DFT results

r²SCAN run on orthorhombic NaLa(CO3)2 (Pmc2_1, #26) finished: lattice thermal conductivity along the most conductive direction at room temperature (BTE, r2SCAN) = 1.92 W/(m·K)
r²SCAN run on CuNbMoTe4 (Pbcm), temperature: 300 finished: lattice thermal conductivity along the most conductive direction at room temperature (BTE, r2SCAN) = 10.33 W/(m·K), isotropic average of the lattice thermal conductivity tensor at room temperature without isotopic disorder (phonon Boltzmann equation, r2SCAN meta-GGA) = 8.38 W/(m·K), four-phonon contribution to the total scattering rate of heat-carrying phonons at room temperature (BTE, r2SCAN) = 3.6 %, Λ50 at room temperature (phonon BTE, r2SCAN) = 130.4 nm, aa component of the lattice thermal conductivity tensor at room temperature (BTE with r2SCAN force constants) = 10.33 W/(m·K), b-axis κl at room temperature obtained by solving the BTE with the r²SCAN functional = 4.11 W/(m·K)